{"compound": "tetragonal Re₂IrO₆", "space_group": "No. 136", "method": "DFT-r2SCAN", "unit cell volume (18 atoms) [Å³]": 195.3, "volume per atom [Å³]": 10.85}
{"compound": "tetragonal In₂Ir₃V", "space_group": "No. 123", "method": "SevenNet-0 (machine-learned potential)", "unit cell volume (Z = 1) [Å³]": 98.56}